Calculated properties

compound; space group; case; theory; result
CoFe7 intermetallic; Fm-3m, No. 225; constrained to the CoCu7 lattice; PBEsol+DMFT; electronic heat capacity coefficient γ 105.84 mJ/(mol K²)
CaPdAl3; P21/m; -; r²SCAN; "energy above hull 71 meV/atom; cohesive energy 3.96 eV/atom; states at Fermi level 0.43 per eV per atom; unenhanced Sommerfeld coefficient 5.10 mJ/(mol K²); density 3.91 g/cm³"
Zr4Co3Ga intermetallic; P4/mmm, No. 123; -; PBEsol+DMFT; electronic heat capacity coefficient γ 30.832 mJ/(mol K²)
Y7Al; Fm-3m; -; r²SCAN; "energy above hull 140 meV/atom; cohesive energy 4.04 eV/atom; states at Fermi level 0.69 per eV per atom; unenhanced Sommerfeld coefficient 13.04 mJ/(mol K²); density 4.38 g/cm³"
BaNi(SO4)2; C2/m, No. 12; -; r2SCAN+U; "vibrational entropy (50 K) 23 J/(mol K); vibrational entropy (100 K) 72 J/(mol K); vibrational entropy (200 K) 160 J/(mol K); vibrational entropy (298 K) 232 J/(mol K); vibrational entropy (600 K) 391 J/(mol K); vibrational entropy (1000 K) 530 J/(mol K)"
NbNi3Zn2 intermetallic; P4/mmm, No. 123; -; r²SCAN; "energy above hull 31 meV/atom; cohesive energy 4.12 eV/atom; states at Fermi level 0.48 per eV per atom; unenhanced Sommerfeld coefficient 6.84 mJ/(mol K²); density 8.94 g/cm³"
TaTi3 intermetallic; I4/mmm, No. 139; constrained to the TaAl3 lattice; PBEsol+DMFT; electronic heat capacity coefficient γ 16.820 mJ/(mol K²)
Ni9CuZn2 intermetallic; P4/mmm, No. 123; -; r²SCAN; "energy above hull 33 meV/atom; cohesive energy 4.11 eV/atom; states at Fermi level 0.69 per eV per atom; unenhanced Sommerfeld coefficient 19.6 mJ/(mol K²); density 9.17 g/cm³"
barium indium tin arsenide (Ba2In2Sn2As); C2/m, No. 12; -; r²SCAN; "energy above hull 116 meV/atom; cohesive energy 3.24 eV/atom; states at Fermi level 0.22 per eV per atom; unenhanced Sommerfeld coefficient 3.57 mJ/(mol K²); density 5.88 g/cm³; formation energy with spin-orbit coupling -0.636 eV/atom"
SrIr6Ge3Si; P-6m2; -; r²SCAN; "energy above hull 0.0 meV/atom; cohesive energy 6.09 eV/atom; states at Fermi level 0.30 per eV per atom; unenhanced Sommerfeld coefficient 7.8 mJ/(mol K²); density 14.34 g/cm³; formation energy with spin-orbit coupling -0.527 eV/atom"
Ge8Se7S; P-1; -; self-consistent phonons (a learned potential corrected by r2SCAN+rVV10, on DFT's structure as the potential relaxed it when warm); "temperature from which it is stable by SCPH in a potential corrected to r2SCAN 0.0 K; anharmonicity σ, without zero-point motion, at 300 K by SCPH in a potential corrected to r2SCAN 0.23; static frequency of the softest mode that doubles the cell at 300 K by SCPH in a potential corrected to r2SCAN 22 cm⁻¹; static frequency of the lowest optical mode at Γ at 300 K by SCPH in a potential corrected to r2SCAN 33 cm⁻¹; lowest static frequency in the superlattice at 300 K by SCPH in a potential corrected to r2SCAN 22 cm⁻¹; vibrational entropy at 300 K by SCPH in a potential corrected to r2SCAN 624 J/(mol K)"
Cu3TiCl2F6; C2/m, No. 12; -; r2SCAN+U; "energy above hull 44 meV/atom; states at Fermi level 0.37 per eV per atom; unenhanced Sommerfeld coefficient 10.3 mJ/(mol K²); density 3.59 g/cm³"
calcium nickel hydride (CaNiH4); Cmcm, No. 63; -; r²SCAN; "energy above hull 0.0 meV/atom; cohesive energy 3.12 eV/atom; states at Fermi level 0.05 per eV per atom; unenhanced Sommerfeld coefficient 0.66 mJ/(mol K²); density 3.33 g/cm³"
BaSr7Ca5; Imm2; -; r²SCAN; "energy above hull 49 meV/atom; cohesive energy 1.89 eV/atom; states at Fermi level 0.96 per eV per atom; unenhanced Sommerfeld coefficient 29.4 mJ/(mol K²); density 2.22 g/cm³"
Ca3Pd7As4; C2/m; -; r²SCAN; "energy above hull 2 meV/atom; cohesive energy 4.14 eV/atom; states at Fermi level 0.45 per eV per atom; unenhanced Sommerfeld coefficient 15.0 mJ/(mol K²); density 7.65 g/cm³"
Y2Pd2Al intermetallic; C2/c, No. 15; -; r²SCAN; "energy above hull 24 meV/atom; cohesive energy 4.90 eV/atom; states at Fermi level 0.59 per eV per atom; unenhanced Sommerfeld coefficient 6.95 mJ/(mol K²); density 6.65 g/cm³"